Calculated properties

r²SCAN predicts that TaVN (P3m1) has a total magnetic moment of 0.00 μB/formula unit.